Calculations on InAlSe2 (Cc) with DFT-PBEsol yield a min. internuclear distance of 2.377 angstrom.